Computed values

Ca2OS (Pmmn, no. 59) by CHGNet 0.3.0 (machine-learned potential) => cell volume V (Z = 2) 155.9 Å³
YCuS2 (P212121, no. 19) by r²SCAN => cell volume V (16 atoms) 320.2 Å³
beta-CaP2O6 by r²SCAN => cell volume V 919.4 Å³, number of formula units Z 8
NiZn (R-3m, no. 166) by MACE-MPA-0 (machine-learned potential) => cell volume V (hexagonal axes) 73.15 Å³, number of formula units Z 3
PbMg7S6Se2 (P3m1, no. 156) by PET-MAD-S 1.6 (machine-learned potential) => cell volume V (Z = 1) 398.8 Å³, volume per atom 24.92 Å³
AuGaS2 (Cc, no. 9) by PET-MAD-S 1.6+D3(BJ) (machine-learned potential) => cell volume V 336.7 Å³, number of atoms in the cell 16
YAuZn4 (Cmcm, no. 63) by r²SCAN => cell volume V (24 atoms) 427.4 Å³
GaAl4N5 (P3m1) by r²SCAN => cell volume V 637.2 Å³, number of formula units Z 6
BeZnCd2S4 (P-42m, no. 111) by r²SCAN => cell volume V (8 atoms) 166.1 Å³, volume per atom 20.76 Å³
AuCd-type MoPt by GGA-PBEsol => cell volume V (4 atoms) 59.50 Å³
Cu2Zn2Ge (P-3m1, no. 164) by HSE => cell volume V 74.55 Å³, number of formula units Z 1, volume per atom 14.91 Å³
Cd2Si2PSbAs2 (C2, no. 5) by PET-MAD-S 1.6 (machine-learned potential) => cell volume V 394.6 Å³, number of formula units Z 2